DFT results

At the r2SCAN level, Sc$_6$Mg$_2$ON [Fm$\bar{3}$m] shows a cell volume of 727.6 Å³ and a number of atoms in the cell of 40.
At the LDA level, Ga$_5$P$_3$As$_2$ [C2] shows a cell volume (20 atoms) of 413.2 Å³.